{"formula": "cubic RbTaF₃", "sg": "No. 221", "xc": "PET-OMAD-S (machine-learned potential)", "lowest optical phonon at the zone centre (negative if imaginary) [cm⁻¹]": 68.08}
{"formula": "tetragonal CoPdCu₂N", "sg": "No. 123", "case": "-3% biaxial strain in the (001) plane", "xc": "DFT (r2SCAN)", "lowest optical phonon at the zone centre (negative if imaginary) [cm⁻¹]": 144.4}
{"formula": "Cs3AgTe", "sg": "P63/m", "case": "-1.5% uniaxial strain along [0001], other dimensions held", "xc": "SevenNet-0 (machine-learned potential)", "lowest optical phonon at the zone centre (negative if imaginary) [cm⁻¹]": -26.00}
{"formula": "tetragonal silver aluminum selenide (AgAlSe₂)", "sg": "No. 115", "case": "+1.5% biaxial strain in the (001) plane", "xc": "DFT (PBEsol)", "lowest optical phonon at the zone centre (negative if imaginary) [cm⁻¹]": 45.92, "lattice thermal conductivity along the c axis at 300 K [W/(m K)]": 1.320}
{"formula": "rhombohedral Ge₄SSe₃", "sg": "No. 166", "xc": "PET-MAD-S 1.6 (machine-learned potential)", "lowest optical phonon at the zone centre (negative if imaginary) [cm⁻¹]": -117.6}
{"formula": "orthorhombic SiSn", "sg": "No. 38", "xc": "DFT (PBEsol)", "lowest optical phonon at the zone centre (negative if imaginary) [cm⁻¹]": 21.84}
{"formula": "monoclinic Sc₄Se₅S", "sg": "No. 6", "xc": "hybrid DFT (HSE06)", "lowest optical phonon at the zone centre (negative if imaginary) [cm⁻¹]": 63.39}
{"formula": "orthorhombic NbAsS", "sg": "No. 71", "case": "-3% uniaxial strain along [001]", "xc": "DFT (PBEsol)", "lowest optical phonon at the zone centre (negative if imaginary) [cm⁻¹]": -76.45}
{"formula": "beta-platinum dioxide", "sg": "No. 58", "case": "-4.5% uniaxial strain along [001]", "xc": "DFT (PBEsol)", "lowest optical phonon at the zone centre (negative if imaginary) [cm⁻¹]": 178.2}
{"formula": "orthorhombic K₂Na₄BiAs", "sg": "No. 25", "xc": "hybrid DFT (HSE06)", "lowest optical phonon at the zone centre (negative if imaginary) [cm⁻¹]": 42.56}
{"formula": "CaAl2Te4", "sg": "P4/nbm", "xc": "DFT (PBEsol)", "lowest optical phonon at the zone centre (negative if imaginary) [cm⁻¹]": 50.77}
{"formula": "rhombohedral Ag₆As₂O₆SeS", "sg": "No. 146", "xc": "DFT (r2SCAN)", "lowest optical phonon at the zone centre (negative if imaginary) [cm⁻¹]": 28.80}